Simulation summary

ReW3Se4Te4 (P3m1) | rVV10 (remark: another spin order may be lower) | total spin moment 0.67 μB per formula unit
LaPr3Co8P8 (P4/mmm) | r2SCAN meta-GGA (remark: 4f moments left out; the magnetic order is undecided) | total spin moment 6.50 μB per formula unit
cubic Ag2 Ce1 Ga1 (Fm-3m) | PBEsol+SOC (remark: another spin order may be lower) | total spin moment 0.50 μB per formula unit
trigonal Co1 In24 O72 Si23 (P312) | r2SCAN meta-GGA (remark: the magnetic order is undecided) | total spin moment 1.00 μB per formula unit
orthorhombic La3 Mg4 Sn4 (Immm) | r2SCAN meta-GGA | total spin moment 0.70 μB per formula unit
niobium iron antimonide half-Heusler | r2SCAN meta-GGA | total spin moment 0.00 μB per formula unit
orthorhombic Ac1 F11 Np2 (Ibam) | r²SCAN+U | total spin moment 0.00 μB per formula unit
orthorhombic Ga1 O3 Rh1 (Pna2_1) | r2SCAN meta-GGA | total spin moment 0.00 μB per formula unit
trigonal sodium tantalum chloride (NaTaCl6) (P312) | r2SCAN meta-GGA | total spin moment 0.00 μB per formula unit
K3LuV2O8 (P-3m1) | r2SCAN meta-GGA | total spin moment 0.00 μB per formula unit
monoclinic As3 W2 (C2/m) | r2SCAN meta-GGA | total spin moment 0.00 μB per formula unit
hexagonal La1 Y11 (P6/mmm) | r2SCAN meta-GGA | total spin moment 0.00 μB per formula unit
monoclinic Ge3 Mn1 S1 Se3 (Pm) | rev-vdW-DF2 (remark: another spin order may be lower) | total spin moment 4.96 μB per formula unit
trigonal Al1 Cs1 Hg2 Se4 (P3_121) | r2SCAN meta-GGA | total spin moment 0.00 μB per formula unit
cubic Al1 Co1 Cu1 Nb1 (F-43m) | r2SCAN meta-GGA | total spin moment 0.00 μB per formula unit
rhombohedral Cu1 O8 Rb1 Ru2 (R-3) | r2SCAN meta-GGA | total spin moment 2.00 μB per formula unit
tetragonal Nb1 O6 Ru1 Sr2 (P4/mmm) | SCAN | total spin moment 0.00 μB per formula unit
rhombohedral Zr6C3Bi2H4 (R-3m) | r2SCAN meta-GGA | total spin moment 0.00 μB per formula unit
rhombohedral Cu4 Ga2 Zn3 (R-3m) | r2SCAN meta-GGA | total spin moment 0.00 μB per formula unit
orthorhombic MnCl2·H2O (Pnma) | r²SCAN+U+rVV10 | total spin moment 0.00 μB per formula unit
orthorhombic manganese oxyhydroxide (MnO(OH)) (Pna2_1) | r²SCAN+rVV10 | total spin moment 4.0 μB per formula unit
Hf2Fe3Sn (P63/mmc) | HSE06 hybrid DFT (remark: other calculations of this phase find no net moment) | total spin moment 5.66 μB per formula unit
tetragonal Li4 Ni1 Pt1 Sb2 (I-42d) | r2SCAN meta-GGA | total spin moment 0.00 μB per formula unit
monoclinic Co2 Ir1 (C2/m) | WC | total spin moment 3.35 μB per formula unit